Task: estimate the HSE06 hybrid DFT result for Se_{In} in pyrochlore In2Si2O7 (1 of 8 replaced).
Answer: unit-cell parameter a 9.447 Å, mean dopant–neighbour distance over the 2 closest atoms 1.890 Å and relative variation of the volume per atom 1.077 %

Q: What does r²SCAN with HSE06 band edges give for Y_{i} in La3YO6 (#206) (under the most favorable growth conditions for the defect)?
A: The defect formation energy with EF halfway between the VBM and CBM is -1.30 eV.

Task: estimate the r²SCAN+rVV10 result for BaSe2F10 (C2/c).
Answer: vibrational contribution to the free energy at 50 K 51 meV/atom, vibrational contribution to the free energy at 100 K 47 meV/atom, vibrational contribution to the free energy at 200 K 33 meV/atom, vibrational contribution to the free energy at 298 K 10 meV/atom, vibrational contribution to the free energy at 600 K -100 meV/atom and vibrational contribution to the free energy at 1000 K -303 meV/atom

Q: What does r2SCAN meta-GGA give for MgCd2O3 (Cc)?
A: The rigidity modulus is 25.6 GPa, the modulus of elasticity in tension is 71.4 GPa, the Poisson's ratio is 0.39, the theoretical density is 5.63 g/cc, the bulk modulus under hydrostatic loading is 112 GPa and the Ranganathan–Ostoja-Starzewski anisotropy index is 2.5.

Task: estimate the r2SCAN meta-GGA result for Sr6Ag2N (#14).
Answer: Drude plasma energy ħΩ_p 2.18 eV, Fermi velocity vF (rms) 3.34 ×10⁵ m/s, ρ0λ product 36.8 ×10⁻¹⁶ Ω m², smallest intraband plasma frequency 2.04 eV, ωp,max 2.25 eV and ρ0λ along the best axis 34.8 ×10⁻¹⁶ Ω m²

Task: estimate the r2SCAN meta-GGA result for La6MgRu2 (#12).
Answer: La 5d PDOS at EF (states/eV/La atom) 0.57, La 4f PDOS at EF (states/eV/La atom) 0.066 and Ru 4d PDOS at EF (states/eV/Ru atom) 0.27

Q: What does r2SCAN meta-GGA give for zinc-blende InN (pressure: 5 GPa)?
A: The unit-cell parameter a is 4.944 Å, the theoretical density is 7.080 g/cc, the average nearest-neighbour interatomic distance is 2.141 Å, the shortest In–X distance (X in the first shell) is 2.141 Å, the maximum first-shell In–neighbour separation r_max is 2.141 Å and the ΔV/V0 is -3.261 %.
Experiment gives InN (cubic, F-43m) at ambient pressure a = 4.98 Å (300 K) and a density of 6.97 g/cm³ (X-ray).

Task: estimate the r2SCAN meta-GGA result for the (001) CuGe2As3 surface (#9) (outermost layer CuGe2, subsurface 3 As and, on the other side, outermost layer 3 As, subsurface CuGe2).
Answer: mean specific surface energy 0.70 J/m² and mean surface stress (fxx + fyy)/2 (tension positive) 0.7 N/m